Simulation summary

When LiNO₃ [R3̄c] is calculated with r²SCAN+rVV10, the formation energy from the elements is -1.09 eV per atom. As measured, LiNO3 (R-3c) has a formation enthalpy of -482.3 kJ/mol (trigonal, 298 K). When Sc₂Mg₃Al₃ [Pm] is calculated with r²SCAN, the real part of the dielectric constant at a wavelength of 633 nm is -4.6 and the absorptive part ε2 of the complex permittivity for 633 nm light is 22.